DFT results

trigonal Hf₂Pd₃CuAl₂ (P3m1, no. 156); r2SCAN; interband ε2 (3 eV): 15; interband ε2 (5 eV): 7.3
monoclinic RbPdSe (C2/m, no. 12); r2SCAN+rVV10; interband ε2 (0.5 eV): 0.62; interband ε2 (0.75 eV): 0.69; interband ε2 (1 eV): 2.5; interband ε2 (1.25 eV): 1.4; interband ε2 (1.5 eV): 0.75; interband ε2 (2 eV): 2.0
Ba2Pd3Si5 (Ibam); r2SCAN; interband ε2 (3 eV): 9.0; interband ε2 (5 eV): 7.1
rhombohedral Nb₄VSn₂ (R3̄m, no. 166); r2SCAN; interband ε2 (0.5 eV): 56; interband ε2 (0.75 eV): 41; interband ε2 (1 eV): 36; interband ε2 (1.25 eV): 32; interband ε2 (1.5 eV): 30; interband ε2 (2 eV): 27
hexagonal ScPtGe (P6₃mc, no. 186); r2SCAN; interband ε2 (0.5 eV): 6.0; interband ε2 (0.75 eV): 22; interband ε2 (1 eV): 18; interband ε2 (1.25 eV): 11; interband ε2 (1.5 eV): 8.2; interband ε2 (2 eV): 14
tetragonal BiO₂ (I4₁/amd, no. 141); r2SCAN; interband ε2 (3 eV): 1.4; interband ε2 (5 eV): 4.1
orthorhombic LuCuGa₂ (Cmcm, no. 63); r2SCAN; interband ε2 (3 eV): 15; interband ε2 (5 eV): 9.2
orthorhombic HfTiSi₂ (Pmc2₁, no. 26); r2SCAN; interband ε2 (3 eV): 15; interband ε2 (5 eV): 13
triclinic VRu₂Ir (P1, no. 1); r2SCAN; interband ε2 (3 eV): 34; interband ε2 (5 eV): 10
Sr2Pt3AgIn4 (P-4m2); r2SCAN; interband ε2 (0.5 eV): 82; interband ε2 (0.75 eV): 59; interband ε2 (1 eV): 33; interband ε2 (1.25 eV): 25; interband ε2 (1.5 eV): 16; interband ε2 (2 eV): 13
Y4GePTe2 (P2/m); r2SCAN+rVV10; interband ε2 (3 eV): 8.5; interband ε2 (5 eV): 10
CaLaAu10 (Pmmm); r2SCAN; interband ε2 (3 eV): 7.7; interband ε2 (5 eV): 5.7
orthorhombic CuAu₃Zn₂ (Cmmm, no. 65); r2SCAN; interband ε2 (3 eV): 9.9; interband ε2 (5 eV): 4.8
orthorhombic BaNiGa₃ (Cmcm, no. 63); r2SCAN; interband ε2 (3 eV): 12; interband ε2 (5 eV): 7.0
monoclinic Mg₂PdSn₂ (C2/m, no. 12); r2SCAN; interband ε2 (3 eV): 15; interband ε2 (5 eV): 5.4
tetragonal Sc₂MgSiC (P4/mmm, no. 123); r2SCAN; interband ε2 (3 eV): 16; interband ε2 (5 eV): 7.4
orthorhombic Y₃SiTe₂ (Immm, no. 71); r2SCAN+rVV10; interband ε2 (3 eV): 7.8; interband ε2 (5 eV): 8.2
tetragonal Er₅Au₂Bi (I4/mcm, no. 140); r2SCAN; interband ε2 (0.5 eV): 49; interband ε2 (0.75 eV): 39; interband ε2 (1 eV): 38; interband ε2 (1.25 eV): 29; interband ε2 (1.5 eV): 20; interband ε2 (2 eV): 13
cubic HfTaCo₄ (F4̄3m, no. 216); r2SCAN; interband ε2 (3 eV): 22; interband ε2 (5 eV): 7.0
SnSb2Te3 (P-3m1); r2SCAN+rVV10; interband ε2 (0.5 eV): 45; interband ε2 (0.75 eV): 11; interband ε2 (1 eV): 10; interband ε2 (1.25 eV): 15; interband ε2 (1.5 eV): 30; interband ε2 (2 eV): 41
HfPd6Cu2 (C2/m); r2SCAN; interband ε2 (3 eV): 14; interband ε2 (5 eV): 7.3
orthorhombic CaYGaGe (Amm2, no. 38); r2SCAN; interband ε2 (0.5 eV): 19; interband ε2 (0.75 eV): 19; interband ε2 (1 eV): 12; interband ε2 (1.25 eV): 14; interband ε2 (1.5 eV): 16; interband ε2 (2 eV): 14
orthorhombic La₃Ga₃Ge₂ (Cmcm, no. 63); r2SCAN; interband ε2 (0.5 eV): 50; interband ε2 (0.75 eV): 41; interband ε2 (1 eV): 27; interband ε2 (1.25 eV): 21; interband ε2 (1.5 eV): 17; interband ε2 (2 eV): 17
tetragonal RbCu₄Se₃ (P4/mmm, no. 123); r2SCAN; interband ε2 (0.5 eV): 10; interband ε2 (0.75 eV): 2.7; interband ε2 (1 eV): 2.3; interband ε2 (1.25 eV): 1.6; interband ε2 (1.5 eV): 1.6; interband ε2 (2 eV): 1.8